Computed values

* Ag2CdGeS2Se2 (Fmm2, orthorhombic): r²SCAN volume of the conventional unit cell 789.1 Å³, number of formula units Z 4
* delafossite YCuO2 (R-3m, rhombohedral): PBEsol+U volume of the conventional unit cell (hexagonal axes, Z = 3) 181.7 Å³